[DFT-PBE] tetragonal RbAgTe (rubidium silver telluride) (P4/nmm, #129): net moment = 0.00 μB/formula unit
[DFT-r2SCAN] tetragonal Ta-Co-Al compound TaCo4Al3 (I4/mmm, #139): net moment = 2.26 μB/formula unit